{"formula": "Rb2AgCdCl5", "sg": "Cmc21", "xc": "r²SCAN+rVV10 shifted to the HSE06 gap", "direct optical absorption onset E_onset at 1 μm⁻¹ [eV]": 4.21, "computed absorption onset energy minus bandgap [eV]": 0.53, "direct optical absorption onset E_onset at 10 μm⁻¹ [eV]": 5.49, "linear absorption coefficient (direct transitions, 589 nm) [per μm]": 0.00, "ideal solar cell efficiency for a 0.5 μm thick absorber with direct absorption only [%]": 0.2}